We ran r²SCAN+rVV10 on C23H22BrN3O3 [P1] and found that its unit cell volume (Z = 1) is 492.4 Å³. We ran r2SCAN meta-GGA on Cs2LiAsO4 [I-4] and found that its cell volume (16 atoms) is 286.7 Å³. We ran r²SCAN+rVV10 on K2PdP2 [Cmcm] and found that its unit cell volume (Z = 4) is 514.0 Å³ and its volume per atom is 25.70 Å³. When rock salt indium(III) antimonide [Fm-3m] is calculated with RPBE, the unit cell volume (8 atoms) is 238.6 Å³ and the volume per atom is 29.83 Å³. We ran rMS-RPBEl on TiAg [Pmma] and found that its unit-cell volume (Z = 2) is 69.04 Å³. When Cs2LiBi [Cmcm] is calculated with r²SCAN+rVV10, the cell volume is 712.2 Å³ and the number of formula units Z is 4. We ran DFT-LDA on MgHgSeTe [R3m] and found that its volume of the conventional unit cell (hexagonal axes) is 358.0 Å³ and its number of atoms in the cell is 12. When CdMg3S2Te2 [Pm] is calculated with AM05+U, the unit cell volume (8 atoms) is 226.7 Å³. When SrCaSe4 [C2/m] is calculated with r2SCAN meta-GGA, the unit-cell volume is 341.2 Å³, the number of formula units Z is 2 and the volume per atom is 28.43 Å³. When Fe3Pt [P4/mmm] is calculated with r2SCAN meta-GGA, the conventional cell volume is 52.28 Å³, the number of formula units Z is 1 and the volume per atom is 13.07 Å³. We ran r2SCAN meta-GGA on Zr4Os2C [Fd-3m] and found that its cell volume V is 1934 Å³ and its number of formula units Z is 16. We ran r2SCAN meta-GGA on NaCaTiTaO6 [P2_1] and found that its conventional cell volume is 229.4 Å³, its number of formula units Z is 2 and its volume per atom is 11.47 Å³. When Pd3Te2Se2 [C2/m] is calculated with r2SCAN meta-GGA, the cell volume (Z = 2) is 324.8 Å³. When Sn2ClF5 [I4mm] is calculated with DFT-LDA, the cell volume V (16 atoms) is 338.7 Å³. We ran DFT (PBEsol) on GePb8C [Imm2] and found that its unit cell volume is 688.5 Å³ and its number of formula units Z is 2. When SrLaGaO4 [I4mm] is calculated with MACE-MPA-0 (machine-learned potential), the unit cell volume (14 atoms) is 190.7 Å³. We ran vdW-DF2 on double perovskite Ba2LuSbO6 and found that its conventional cell volume (40 atoms) is 631.4 Å³ and its volume per atom is 15.79 Å³. When Sr3CaO4 [Pm-3m] is calculated with HSE06 hybrid DFT, the conventional cell volume is 130.9 Å³ and the number of formula units Z is 1. We ran DFT (PBEsol) on Ga5AlP6 [P3m1] and found that its unit cell volume (12 atoms) is 241.7 Å³. We ran vdW-DF2 on niobium germanium carbide MAX phase [P6_3/mmc] and found that its volume of the unit cell (Z = 2) is 123.6 Å³. We ran MACE-MPA-0 (machine-learned potential) on Ta5VPt2 [P-4m2] and found that its volume of the conventional unit cell (Z = 1) is 134.1 Å³. When B4PAsSb2 [R3m] is calculated with PET-OMAD-S (machine-learned potential), the cell volume V (hexagonal axes, 24 atoms) is 363.1 Å³. We ran MACE-MPA-0 (machine-learned potential) on orthorhombic NiGe [Pnma] and found that its unit cell volume is 109.7 Å³ and its number of formula units Z is 4. We ran DFT (PBE) on ErNi6Si6 [P6/mmm] and found that its unit cell volume (Z = 1) is 164.5 Å³.